At the r²SCAN level, the (100) surface of Mn3GaN in Pm-3m (ending in MnGa over Mn2N and, on the other side, ending in Mn2N over MnGa) shows a mean surface energy γ of 1.15 J/m² and an azimuthally averaged mean surface stress (tensile > 0) of 2.0 N/m.